DFT results

With r2SCAN+SOC, we obtain for C7H7N3O2S (P-1) a bandgap (r2SCAN, SOC included) of 1.87 eV.